DFT results

crystal  symmetry  functional  result
Ba3MgSi2O8  P-3  r2SCAN  B/G 1.82; longitudinal sound velocity 5.80 km/s; shear-wave speed cs 3.27 km/s; average elastic wave velocity vm 3.63 km/s; Debye temperature 447 K; minimum lattice thermal conductivity 1.2 W/m-K
Ce2Pd2In intermetallic  P4/mbm  r2SCAN  cohesive energy of the solid 4.51 eV atom⁻¹; calculated density 8.57 g/cm3
Ba2SrAg6 intermetallic  P6/mmm  r2SCAN  CIE L* 82; a* value -3; b* value 5; CIE 1976 a,b chroma 6
olivine-type NaHoGeO4  -  r2SCAN  minimum germanium–oxygen bond distance d_min 1.73 Å; minimum holmium–oxygen bond distance d_min 2.20 Å; minimum sodium–oxygen bond distance d_min 2.36 Å